rhombohedral Pr3Th5As8 [R-3m], N interstitial by r²SCAN+rVV10 (remark: 4f moments left out) => excess volume of the cell with one added N atom over the pristine cell 7.7 Å3, change in total cell magnetisation on addition of one nitrogen atom 0.00 Bohr magnetons
hexagonal LiTaO2 [P6_3/mmc], N interstitial by r²SCAN => excess volume of the cell with one added N atom over the pristine cell 16.9 Å3, change in total cell magnetisation on addition of one nitrogen atom 0.00 Bohr magnetons